The (112̄0) facet of iridium cobalt silicide (IrCoSi₄) (#166) (7.7 Å film) was studied in DFT (PBEsol), where its mean nearest-neighbour distance equals 2.299 Å, its slab thickness between the outermost nuclei equals 5.868 Å and its shortest interatomic distance d_min equals 2.232 Å.
rock-salt SeSr (#225) (-3.6% biaxial strain in the (001) plane, other dimensions held) was studied in DFT (PBEsol), where its mean nearest-neighbour distance equals 2.989 Å, its shortest Se–neighbor distance in the first coordination shell equals 2.989 Å and its d_max from Se to its first coordination shell equals 3.101 Å.